First-principles data

- ceria (CeO2), interstitial chromium (Cr_{i}): DD-RSH-CAM (+4/+5) thermodynamic transition level above the valence band edge 0.25 eV, (+4/+5) thermodynamic transition level below the conduction band edge 4.69 eV, (+3/+4) thermodynamic transition level above the valence band edge 1.36 eV, (+3/+4) thermodynamic transition level below the conduction band edge 3.59 eV, (+2/+3) thermodynamic transition level above the valence band edge 4.26 eV, (+2/+3) thermodynamic transition level below the conduction band edge 0.69 eV
- Zn2Si2SbAs3 (C2), As vacancy, site 4c at 0.25 0.27 0.74: HSE06 (remark: further charges may be stable) (-1/+1) thermodynamic transition level above the valence band edge 0.51 eV, (-1/+1) thermodynamic transition level below the conduction band edge 0.87 eV, (-2/-1) thermodynamic transition level above the valence band edge 1.12 eV, (-2/-1) thermodynamic transition level below the conduction band edge 0.26 eV
- brannerite-type ZnV2O6, interstitial hydrogen (H_{i}): HSE06 (0/+1) thermodynamic transition level above the valence band edge 2.14 eV, (0/+1) thermodynamic transition level below the conduction band edge 1.85 eV
- AgZn3GaS5 (P1), sulfur vacancy (VS), 1a (0.1, 0.13, 0.4): r2SCAN with HSE06 band edges (remark: further charges may be stable) (0/+2) thermodynamic transition level above the valence band edge 0.99 eV, (0/+2) thermodynamic transition level below the conduction band edge 1.86 eV, (-2/0) thermodynamic transition level above the valence band edge 2.54 eV, (-2/0) thermodynamic transition level below the conduction band edge 0.31 eV
- KBi2CuS4 (Cmc21), K on Bi's site, site 4a at 0 0.38 0.83: r2SCAN with HSE06 band edges (remark: further charges may be stable) (-2/-1) thermodynamic transition level above the valence band edge 0.34 eV, (-2/-1) thermodynamic transition level below the conduction band edge 1.16 eV
- AcCl3 (P6_3/m), hafnium dopant on an actinium site (HfAc): HSE06 (remark: further charges may be stable) (0/+1) thermodynamic transition level above the valence band edge 3.90 eV, (0/+1) thermodynamic transition level below the conduction band edge 2.47 eV, (-1/0) thermodynamic transition level above the valence band edge 5.41 eV, (-1/0) thermodynamic transition level below the conduction band edge 0.96 eV, (-2/-1) thermodynamic transition level above the valence band edge 6.14 eV, (-2/-1) thermodynamic transition level below the conduction band edge 0.23 eV
- 2H-AlN, titanium–zinc complex (TiAl–ZnAl): HSE06 (0/+1) thermodynamic transition level above the valence band edge 0.40 eV, (0/+1) thermodynamic transition level below the conduction band edge 5.20 eV, (-1/0) thermodynamic transition level above the valence band edge 4.11 eV, (-1/0) thermodynamic transition level below the conduction band edge 1.49 eV
- LiGaSi2O6 clinopyroxene (C2/c), interstitial hydrogen (H_{i}): r2SCAN with HSE06 band edges (remark: The perfect crystal gains by a distortion that a defect or a carrier set off in another calculation, so it is probably unstable at 0 K, and these numbers are for the undistorted form) (-1/+1) thermodynamic transition level above the valence band edge 4.83 eV, (-1/+1) thermodynamic transition level below the conduction band edge 1.68 eV
- SrLaSbTe (R3m), fluorine dopant on a tellurium site (FTe): HSE06 (0/+1) thermodynamic transition level above the valence band edge 0.90 eV, (0/+1) thermodynamic transition level below the conduction band edge 0.01 eV
- monoclinic HfO2, tungsten–vacancy complex (WHf–VO): PBE0 (+3/+4) thermodynamic transition level above the valence band edge 2.60 eV, (+2/+3) thermodynamic transition level above the valence band edge 3.52 eV, (+1/+2) thermodynamic transition level above the valence band edge 3.63 eV, (0/+1) thermodynamic transition level above the valence band edge 4.12 eV, (-1/0) thermodynamic transition level above the valence band edge 5.05 eV, (-2/-1) thermodynamic transition level above the valence band edge 5.25 eV
- CsKZrS3 (C2/c), N on S's site, site 8f at 0.22 0.04 0.5: r2SCAN+rVV10 with HSE06 band edges (-1/0) thermodynamic transition level above the valence band edge 0.99 eV, (-1/0) thermodynamic transition level below the conduction band edge 2.01 eV
- Rb2Ag4S3 (C2/m), fluorine dopant on a sulfur site (FS), Wyckoff site 4i, x = 0.36, y = 0, z = 0.46: r2SCAN with HSE06 band edges (remark: further charges may be stable) (-1/+1) thermodynamic transition level above the valence band edge 0.83 eV, (-1/+1) thermodynamic transition level below the conduction band edge 0.11 eV
- K2ZrSi3O9 (P63/m), Zr on Si's site: DD-RSH-CAM (-1/0) thermodynamic transition level above the valence band edge 7.86 eV, (-1/0) thermodynamic transition level below the conduction band edge 1.26 eV, (-2/-1) thermodynamic transition level above the valence band edge 8.37 eV, (-2/-1) thermodynamic transition level below the conduction band edge 0.76 eV, (-3/-2) thermodynamic transition level above the valence band edge 8.38 eV, (-3/-2) thermodynamic transition level below the conduction band edge 0.75 eV
- CdSnAsP (I2_12_12_1), oxygen dopant on a phosphorus site (OP): HSE06 (0/+1) thermodynamic transition level above the valence band edge 0.75 eV, (0/+1) thermodynamic transition level below the conduction band edge 0.00 eV
- h-BN (P63/mmc), N on B's site next to a vacancy of B: r2SCAN (remark: the host may rearrange around N_B–v_B(-3); N_B–v_B(-3) may not be converged) (-3/-2) thermodynamic transition level above the valence band edge 4.16 eV
- a-Te0.3333O0.6667, titanium dopant on a tellurium site (TiTe), average over sites: HSE06 (remark: this method failed its lab check; a learned potential made the glass) (-1/0) thermodynamic transition level above the valence band edge 2.98 eV, (-1/0) thermodynamic transition level below the conduction band edge 0.94 eV, (-2/-1) thermodynamic transition level above the valence band edge 2.29 eV, (-2/-1) thermodynamic transition level below the conduction band edge 1.63 eV
- SrGa2Si2O8 (P21/c), Ga on Sr's site: HSE06 (0/+1) thermodynamic transition level above the valence band edge 2.77 eV, (0/+1) thermodynamic transition level below the conduction band edge 3.20 eV, (-1/0) thermodynamic transition level above the valence band edge 3.12 eV, (-1/0) thermodynamic transition level below the conduction band edge 2.85 eV
- Ba2(BO3)Br (P-3m1), oxygen self-interstitial (O_{i}): HSE06 (remark: further charges may be stable) (-1/0) thermodynamic transition level above the valence band edge 2.14 eV, (-1/0) thermodynamic transition level below the conduction band edge 2.75 eV, (-2/-1) thermodynamic transition level above the valence band edge 2.21 eV, (-2/-1) thermodynamic transition level below the conduction band edge 2.68 eV
- Te2SeO7 (Pmn2_1), antimony dopant on a tellurium site (SbTe): HSE06 (-1/+1) thermodynamic transition level above the valence band edge 1.83 eV, (-1/+1) thermodynamic transition level below the conduction band edge 2.72 eV
- bixbyite In2O3 (Ia-3), indium vacancy (VIn): HSE06 (-3/0) thermodynamic transition level above the valence band edge 2.08 eV, (-3/0) thermodynamic transition level below the conduction band edge 0.52 eV
- orthorhombic Sb2S3, sulfur vacancy (VS), 4c position, (x, y, z) = (0.2, 0.25, 0.31): r2SCAN+rVV10 with HSE06 band edges (remark: further charges may be stable) (0/+2) thermodynamic transition level above the valence band edge 1.15 eV, (0/+2) thermodynamic transition level below the conduction band edge 0.68 eV
- Ba3Zr2O7 (I4/mmm), oxygen vacancy (VO), on the 2b lattice site at 0, 0, 0.5: HSE06 (remark: further charges may be stable) (+1/+2) thermodynamic transition level above the valence band edge 3.47 eV, (+1/+2) thermodynamic transition level below the conduction band edge 1.22 eV, (0/+1) thermodynamic transition level above the valence band edge 4.36 eV, (0/+1) thermodynamic transition level below the conduction band edge 0.33 eV
- MgHg3Te4 (P-43m), mercury antisite on the tellurium site (HgTe): r2SCAN+rVV10 with HSE06 band edges (0/+2) thermodynamic transition level above the valence band edge 0.53 eV, (0/+2) thermodynamic transition level below the conduction band edge 0.23 eV
- Ge(TeO3)2 (P2_1/c), fluorine dopant on an oxygen site (FO), 4e Wyckoff site, (x, y, z) = (0.27, 0.71, 0.59): r2SCAN with HSE06 band edges (0/+1) thermodynamic transition level above the valence band edge 3.18 eV, (0/+1) thermodynamic transition level below the conduction band edge 2.19 eV, (-1/0) thermodynamic transition level above the valence band edge 4.08 eV, (-1/0) thermodynamic transition level below the conduction band edge 1.29 eV